Calculated properties

| compound | symmetry | method | hyperbolic bandwidth [eV] | mean ε2 over 800–2500 nm (interband only, no Drude term) |
|---|---|---|---|---|
| MgRhZn | Amm2, No. 38 | r2SCAN meta-GGA | 0.00 | 28 |
| Ti$_5$PtZn$_2$ | I4/mmm, No. 139 | r2SCAN meta-GGA | 0.00 | 49 |